MgTi2C (space group R-3m); DFT-PBEsol; electronic density of states near the Fermi level (within about 0.4 eV) 0.591 states/eV per atom
Hf4Co7Ge6 (space group Im-3m), Sb substituting for Co (6-fold site), 1 in 14; hybrid DFT (HSE06); electronic density of states near the Fermi level (within about 0.4 eV) 0.497 states/eV per atom
intermetallic La$_2$AgCu$_3$ (space group Fmmm), point defect Au$_{Ag}$, sublattice concentration 1/6; r²SCAN+rVV10; electronic density of states near the Fermi level (within about 0.4 eV) 0.641 states/eV per atom
Sn$_2$TeS$_2$ (space group C2/m); HSEsol; electronic density of states near the Fermi level (within about 0.4 eV) 0.384 states/eV per atom